Calculated properties

Task: estimate the r²SCAN+rVV10 result for Ag3BH4K2 (P3).
Answer: minimum plasma frequency over polarization directions 0.50 eV, solar-weighted absorptance of a planar surface 37 %, localised surface plasmon Q factor (−ε_1/ε_2) for 633 nm light 4.29, reflectance (633 nm) 67 %, luminous transmittance in daylight (10 nm film) 91 % and polarization-dependent reflectance difference (633 nm) 76 points

Q: What does DFT (r2SCAN) give for the Ho5Ir3(11-22) surface (P6_3/mcm)?
A: The surface formation energy is 1.13 J m⁻².

Q: What does DFT (r2SCAN) give for As2BGa (P-4m2) (-2.4% biaxial strain in the (001) plane)?
A: The energy difference ΔE with respect to the unstrained lattice is 13.19 meV atom⁻¹ and the avg. in-plane stress (+ = tension) is -5.060 GPa.

Task: estimate the vdW-DF-cx result for F6NaRhTl2 (Fm-3m).
Answer: electron effective mass 0.97 m_0

Q: What does r²SCAN+rVV10 give for LaPb3Te4 (Pm-3m)?
A: The magnetic moment per atom is 0.00 μ_B/atom.

Task: estimate the DFT (r2SCAN) result for C4Ta2WZr (Cmmm).
Answer: formation energy per atom -0.58 eV per atom

Q: What does r²SCAN, of the electrons alone, at long wavelengths give for As2HgO7Sr (P-1)?
A: The refractive index (RI) is 1.879 and the birefringence δ is 0.083.

Experiment gives CdS (F-43m) a band gap of 2.4 eV (sphalerite).
Q: What does rSCAN give for hawleyite (cadmium sulphide)?
A: The calculated energy gap is 1.50 eV.